First-principles data

formula & space group & method & result \\
\hline
Cu4CdZnGe2O8 & P2 & r²SCAN & cell volume V 187.2 Å³; number of atoms in the cell 16; volume per atom 11.70 Å³ \\
tetragonal Mo3Ru & P4/mmm, no. 123 & LDA & cell volume (Z = 1) 58.42 Å³; volume per atom 14.61 Å³ \\
TiMoSe4 & P-3m1 & optB88-vdW & cell volume 266.6 Å³; number of atoms in the cell 12 \\
monoclinic Cd6SSe2Te3 & Pm, no. 6 & Stillinger-Weber (force field) & cell volume 362.0 Å³; number of atoms in the cell 12 \\
cubic Li4VF7 & F-43m, no. 216 & r²SCAN+U & cell volume 567.8 Å³; number of atoms in the cell 48 \\
monoclinic BaMg2ZnGa2Ge2O10F2 & C2, no. 5 & HSE06 & volume of the conventional unit cell (40 atoms) 532.0 Å³ \\
Ag4SnSe2S2 & P-421m & GGA-PBEsol & conventional cell volume (Z = 2) 403.0 Å³ \\
trigonal Zr2N & P-3m1, no. 164 & PET-OMAD-S (machine-learned potential) & unit cell volume (Z = 1) 47.81 Å³ \\
trigonal Sr3Li2Mg2P4 & P-3m1, no. 164 & r²SCAN & volume of the conventional unit cell (11 atoms) 249.3 Å³ \\
orthorhombic RbFeO2 & Ima2, no. 46 & r²SCAN+U & volume of the unit cell 272.8 Å³; number of atoms in the cell 16 \\
Al5As3Sb2 & R3m & GGA-PBEsol & conventional cell volume (hexagonal axes, 30 atoms) 773.4 Å³ \\
NaLa2Sb4 & P-4m2 & GGA-PBE & cell volume (Z = 1) 233.5 Å³; volume per atom 33.35 Å³ \\
rhombohedral BAl6N6As & R3m, no. 160 & GGA-PBEsol & volume of the unit cell (hexagonal axes) 472.0 Å³; number of formula units Z 3 \\
orthorhombic TiMo2RuN2 & Imm2, no. 44 & GGA-PBEsol & unit cell volume (Z = 2) 138.5 Å³; volume per atom 11.54 Å³ \\
Li6NBr3 & I4/m & r²SCAN & unit-cell volume (20 atoms) 353.4 Å³; volume per atom 17.67 Å³ \\
rhombohedral Pd3Zn23 & R3m, no. 160 & r²SCAN & conventional cell volume (hexagonal axes) 1103 Å³; number of formula units Z 3; volume per atom 14.14 Å³ \\
tetragonal Fe2Ge3 & P-4c2, no. 116 & r²SCAN+rVV10 & unit cell volume (Z = 4) 276.4 Å³ \\
cubic Ag3Hg & Pm-3m, no. 221 & PET-OMAD-S (machine-learned potential) & unit-cell volume (4 atoms) 70.01 Å³ \\
monoclinic LiTa2N3 & C2/m, no. 12 & r²SCAN & unit cell volume (24 atoms) 241.0 Å³ \\
hexagonal TaPtGa & P63/mmc, no. 194 & GGA-PBEsol & conventional cell volume (Z = 2) 93.00 Å³ \\
monoclinic SrAl2O4 & - & r²SCANh & unit cell volume (Z = 4) 380.8 Å³ \\
tetragonal YNiIrGe2 & I-4m2, no. 119 & r²SCAN & volume of the conventional unit cell 168.6 Å³; number of formula units Z 2 \\
orthorhombic AlIn & Amm2, no. 38 & GGA-PBEsol & unit cell volume 85.35 Å³; number of formula units Z 2 \\
rhombohedral Mg4CoPt4Sn6 & R3m, no. 160 & GGA-PBE & unit cell volume (hexagonal axes) 956.2 Å³; number of atoms in the cell 45; volume per atom 21.25 Å³ \\
orthorhombic VGe2 & Fddd, no. 70 & HSEsol+SOC & unit cell volume 334.1 Å³; number of formula units Z 8 \\
tetragonal LiPdBe & P4mm, no. 99 & r²SCAN & cell volume V (12 atoms) 161.0 Å³; volume per atom 13.42 Å³ \\
orthorhombic AgNO2 & Imm2, no. 44 & optB86b-vdW & unit-cell volume 107.8 Å³; number of atoms in the cell 8 \\
hexagonal TaP & P-6m2, no. 187 & r²SCAN & cell volume V 31.56 Å³; number of formula units Z 1 \\
orthorhombic Ag2S & P212121, no. 19 & r²SCAN & volume of the unit cell (24 atoms) 477.8 Å³ \\
BaSrPrNbO6 & P-1 & HSEsol & volume of the conventional unit cell (Z = 2) 301.0 Å³; volume per atom 15.05 Å³ \\
Mg2CdZnSe2S2 & C2 & GGA-PBEsol & cell volume V 380.8 Å³; number of atoms in the cell 16 \\
YRuCoB2 & I-4m2 & GGA-PBEsol & unit cell volume (Z = 2) 127.7 Å³; volume per atom 12.77 Å³ \\